## Ga2Ba3Ge2 (010) surface [Immm, No. 71], 7.5 Å film
hybrid DFT (HSE06) results
density of states within about 0.2 eV of the Fermi energy: 0.475 states/eV per atom

## In3IrSc12 [P4/mmm, No. 123]
DFT (r2SCAN) results
total m_s (with SOC): 3.81 μB per formula unit

## empressite (AgTe)
r2SCAN+rVV10 results
Bader volume averaged over Ag sites: 20.5 Å³
Bader volume averaged over Te sites: 31.3 Å³

## CsCl-type RuTi, -4.5% uniaxial strain along [111]
PBEsol+DMFT results
largest lasting magnetic moment of any d shell in the paramagnetic regime: 0.045 μB
largest equal-time local magnetic moment of any d shell: 1.557 μB
mass enhancement factor: 1.114

## PtRuScY [P4mm, No. 99]
DFT (r2SCAN) results
ρλ product along the least favorable axis: 28.9 ×10⁻¹⁶ Ω m²

## VCo [Pm-3m, No. 221], -0.5% uniaxial strain along [110]
DFT-PBEsol results
ρ_calc: 7.837 g/cm3
average nearest-neighbor distance: 2.469 Å
shortest center-to-vertex distance in the V coordination polyhedron: 2.469 Å
longest V–X distance (X = first-shell neighbor): 2.477 Å
mean lateral strain ε_lat: 0.184 %

## IrTlNa2Cl8 [P2/m, No. 10]
r2SCAN+rVV10 results
DOS-weighted average of E − E_VBM over occupied Cl 3p states: -2.94 eV

## BiSiSe3 [R-3]
HSE06 + SOC results
undoped a-axis Seebeck coefficient at 600 K: -408 uV/K
undoped a-axis Seebeck coefficient at 900 K: -243 uV/K
Seebeck coefficient S_c of the undoped material at 600 K: 444 uV/K
Seebeck coefficient S_c of the undoped material at 900 K: 397 uV/K